Calculated properties

* Sc4In3N7 [Immm]: r2SCAN lowest optical phonon frequency at Γ (imaginary shown as negative) 87.55 cm⁻¹, mean κ_lat (T = 300 K) 11.67 W/m-K, mean phonon thermal conductivity κph at 300 K, excluding phonon-isotope scattering 11.68 W/m-K
* Sc3In2Al2N7 [R-3m]: PET-OMat-S (machine-learned potential) lowest optical phonon frequency at Γ (imaginary shown as negative) 71.70 cm⁻¹
* CuZnAs [P63mc]: HSE12s lowest optical phonon frequency at Γ (imaginary shown as negative) 40.24 cm⁻¹
* ScBiO4 [C2/c]: SevenNet-l3i5 (machine-learned potential) lowest optical phonon frequency at Γ (imaginary shown as negative) 90.53 cm⁻¹